First-principles data

crystal  space group  functional  heat capacity at 50 K and constant volume [J/(mol K)]  heat capacity at 100 K and constant volume [J/(mol K)]  heat capacity at 200 K and constant volume [J/(mol K)]  heat capacity at 298 K and constant volume [J/(mol K)]  heat capacity at 600 K and constant volume [J/(mol K)]  heat capacity at 1000 K and constant volume [J/(mol K)]  experiment
Sr$_2$InWO$_6$  P2$_1$/c, #14  r²SCAN+U  41  101  171  203  235  244  -
Mg6ZrS8  Fm-3m  DFT-r2SCAN  54  178  302  338  364  370  -
Ag2In2SiS6  Cc  DFT-r2SCAN  90  155  221  246  266  272  -
Nd2S3  Pnma  DFT-r2SCAN  32.5  74.0  107.0  116.0  122.5  124.0  Nd2S3 (phase not stated): heat capacity = 29.281 cal/(mol K) (298 K)
ScGa2  Imma  DFT-r2SCAN  20.4  48.0  66.0  70.8  73.8  74.4  -
rhombohedral B4C  R-3m  DFT-r2SCAN  0.5  4.5  26.0  51.0  95.0  112.5  heat capacity = 12.62 cal/(mol K) (298 K)
WNi$_4$  I4/m, #87  DFT-r2SCAN  20.5  67.0  105.0  115.0  122.0  124.0  heat capacity = 29 cal/(mol K) (298 K)
Ba$_3$AgSbO$_6$  R$\bar{3}$c, #167  DFT-r2SCAN  70  134  204  235  263  271  -
chalcopyrite ZnGeP$_2$  -  DFT-r2SCAN  19.2  44.4  75.6  87.2  96.4  98.4  heat capacity = 78.4 J/(mol K) (single crystal)
β-Cu2HgI4  I-42m  r²SCAN+rVV10  102.9  148.4  167.3  171.5  173.6  174.3  -
MgHgS$_2$  R3m, #160  DFT-r2SCAN  30.4  54.8  82.0  90.8  97.6  98.8  -
CsXeF7  P213  DFT-r2SCAN  72.0  113.4  168.3  193.5  216.0  221.4  -
MgZrN2  Pnma  DFT-r2SCAN  6.0  23.6  56.4  74.0  92.0  96.8  -
Ba$_7$Sn(BO$_3$)$_6$  R$\bar{3}$, #148  DFT-r2SCAN  144  301  464  557  698  755  -
LaBiV2O8  I-4m2  DFT-r2SCAN  54  119  191  229  275  289  -
Rb$_2$Ba$_6$Sb$_5$HO  I4/mcm, #140  r²SCAN+rVV10  212  296  340  354  368  372  -
LaMnO$_4$  P2$_1$/c, #14  r²SCAN+U  23.4  57.0  95.4  114.6  137.4  145.2  -
Sr$_5$CaO$_6$  C2/m, #12  DFT-r2SCAN  49  142  234  266  290  296  -
CuAs$_2$O$_6$  C2/m, #12  DFT-r2SCAN  15.3  49.5  112.5  153.9  201.6  216.0  -
BaSrTi2N4  P4mm  DFT-r2SCAN  30.4  72.0  127.2  156.0  185.6  194.4  -
Li$_2$Sn(OH)$_6$  P2$_1$/c, #14  DFT-r2SCAN  22  69  150  204  280  315  -
CaPtSbO$_6$  P$\bar{3}$1c, #163  DFT-r2SCAN  25.2  68.4  132.3  169.2  207.9  217.8  -
Ga$_2$CrVO$_6$  R3, #146  r²SCAN+U  14  57  138  183  229  242  -
Sr$_4$IrO$_6$  R$\bar{3}$c, #167  DFT-r2SCAN  47  117  198  233  263  270  -